DFT results

HgPaI6 in C2/m | r²SCAN+rVV10 | net magnetic moment 1.00 μB per formula unit